Calculated properties

Formula & Symmetry & Case & Functional & Median free path (heat carriers) [nm] & Median speed (heat carriers) [km/s] & Median lifetime (heat carriers) [ps] \\
\hline
BaYCuTe$_{2}$Se & #63 & T/K = 300 & r²SCAN+rVV10 & 27 & 1.9 & 14 \\
TiCoRuAl & F-43m & at 600 K & r2SCAN & 22 & 3.5 & 7.2 \\
Ag$_{2}$Ga$_{2}$SeS$_{3}$ & #5 & T/K = 300 & r2SCAN & 7.8 & 1.6 & 5.5 \\
orthorhombic NiBaO2 & Cmcm & at 300 K & r²SCAN+U & 9.0 & 3.0 & 2.4 \\